Computed values

Ti3VO8 [C222] | GGA-PBEsol | unit cell volume (24 atoms): 267.9 Å³
Tb2MgPt2 [P4/mbm] | r²SCAN | unit cell volume (10 atoms): 220.6 Å³
3R-niobium disulfide | PBE+D3(BJ) | unit cell volume (hexagonal axes, 9 atoms): 166.3 Å³
HfAu [P4/nmm] | r²SCAN | unit cell volume: 77.12 Å³ | number of formula units Z: 2 | volume per atom: 19.28 Å³